{"compound": "Si–N–O glass (40 at.% Si, 40 at.% N and 20 at.% O)", "system": "substitutional S on the N site, mean value for the sites sampled", "method": "DFT-HSE06", "remark": "this method failed its lab check in oxides; a learned potential made the glass; only 1 of 6 sites gave a value", "effective on-site correlation energy U at charge +1 [eV]": 2.86}